With DFT-r2SCAN, we obtain for a neutral Co vacancy in Ta4CoP in P4/mcc (24-atom cell) a mean outward relaxation of the nearest neighbours around the defect of -0.028 angstrom and a maximum host-atom displacement Δr_max of 0.068 angstrom.
Calculations on Zr₂Ni₃Ge (zirconium nickel germanide) in P6₃/mmc with DFT-r2SCAN yield a zirconium 4d density of states at the Fermi energy per eV per zirconium atom of 1.04, a nickel 3d density of states at the Fermi energy per eV per nickel atom of 0.58, a germanium 4s density of states at the Fermi energy per eV per germanium atom of 0.040 and a germanium 4p density of states at the Fermi energy per eV per germanium atom of 0.16.
Calculations on Ni3Sb2 in Ibam with DFT-r2SCAN yield a cell length a of 6.125 angstrom, a lattice constant b of 10.40 angstrom, a lattice parameter c of 4.936 angstrom, a density ρ of 8.863 g cm⁻³, an average nearest-neighbor distance of 2.499 angstrom and a shortest Ni nearest-neighbour distance of 2.468 angstrom.
In experiments on HgSe (F-43m), the surface ionisation energy is 5.8 eV (photoelectric threshold). With r2SCAN+rVV10, we obtain for the (110) facet of tiemannite (mercury selenide) a surface ionisation energy of 5.45 eV.
Calculations on Nb3S5 in P1 with r2SCAN + SOC (remark: The undoped crystal's own electrons and holes change the coefficient by 10 μV/K or more up to 10²⁰ per cm³ at 300 K, up to 10²⁰ at 600 K and up to 10²¹ at 900 K, and the second set's often at heavier doping and lower temperature too. Those values hang on the overlap, and on giving electrons and holes the same relaxation time. r2SCAN can close a real gap. HSE06 gives these bands no gap) yield a 300 K thermoelectric power (TEP) without doping of 5 μV K⁻¹, a 600 K thermoelectric power (TEP) without doping of 23 μV K⁻¹ and a 900 K thermoelectric power (TEP) without doping of 50 μV K⁻¹.
With DFT-HSE06, we obtain for MgCd₂O₃ (magnesium cadmium oxide) in P-3m1 a theoretical smallest valence-to-conduction band separation at the same k-point of 2.11 eV and a theoretical band gap in the presence of spin-orbit coupling of 2.07 eV.
With DFT-r2SCAN, we obtain for intermetallic CaPt₅ in P6/mmm an ω_p of 5.1 eV, an rms Fermi velocity √⟨v_F²⟩ of 0.60 ×10⁶ m/s, a sum of the spin-up and spin-down DOS at the Fermi energy of 0.50 per eV per atom, a λ_ep of 0.36, an electron-phonon coupling parameter for transport of 0.40 and a phonon energy at which the cumulative transport electron-phonon coupling reaches half its total of 9.6 meV.
With r2SCAN+U, we obtain for LiVO(PO₄)·2H₂O in Cmce a V_zz(Li) of 0.078 ×10²¹ V/m², a Li quadrupolar asymmetry parameter η_Q of 0.36, an absolute value of eQV_zz/h at the lithium nucleus of 0.076 MHz, a highest ν_NQR(Li) of 0.039 MHz, a V_zz(V) of 8.22 ×10²¹ V/m² and a V quadrupolar asymmetry parameter η_Q of 0.01.
With DFT-PBEsol, we obtain for InGa₄As₂Sb₃ in R3m (+1.5% uniaxial strain along [0001]) a wavenumber of the lowest-lying optical phonon at the Brillouin zone centre (negative if imaginary) of 32.38 cm⁻¹.
Calculations on Ga2Se5 in I4/m with r2SCAN+rVV10 shifted to the HSE06 gap yield a static refractive index n(0) of 3.17, a high-frequency dielectric constant ε_∞ of 10.0, a real part of the complex refractive index at 589 nm of 3.76, a long-wavelength Δn of 0.701, a birefringence at 589 nm of 1.219 and an optical absorption edge at 1 μm⁻¹ (direct transitions only) of 2.36 eV.
Calculations on intermetallic PdCu₉Au₂ in P4/mmm with DFT-r2SCAN (remark: metallic, and in good metals electrons carry most of the heat) yield a K/G of 2.72, a longitudinal elastic wave velocity (v_l) of 4.61 km/s, a shear wave velocity of 2.29 km/s, a mean sound speed of 2.57 km/s, a T_Debye of 327 K and a minimum lattice contribution to the thermal conductivity of 0.93 W/m-K.
With r2SCAN+rVV10 with HSE06 band edges, we obtain for Ag₂BaGeS₄ (001) covered by RuSi (100) a valence-band offset (RuSi minus Ag₂BaGeS₄) of 0.384 eV and a conduction-band offset (RuSi minus Ag₂BaGeS₄) of -0.546 eV.
Calculations on intermetallic NaHg in Pm-3m with rSCAN yield a DOS within ~0.2 eV of E_F of 0.405 states/eV per atom and a Fermi-surface average of v_F of 10.81 10⁵ m/s.
With r2SCAN+rVV10, we obtain for intermetallic Sm₃Au₃Bi₄ in I-43d (at 300 K) a frequency at 50% cumulative lattice thermal conductivity for 100 nm grains of 30 cm⁻¹ and a frequency at 90% cumulative lattice thermal conductivity for 100 nm grains of 81 cm⁻¹.
With PBEsol+DMFT, we obtain for Co₄CuSe₈ (cobalt copper selenide) in F-43m a maximum long-time d-shell magnetic moment in the paramagnetic phase of 0.098 μB, a maximum instantaneous local moment of a d shell of 1.355 μB and a quasiparticle mass renormalization of 1.155.
With DFT-r2SCAN, we obtain for CuRh2Se4 in C2/m a λ at the reflectance dip of 700 nm and a dip reflectivity R_dip of 47 %.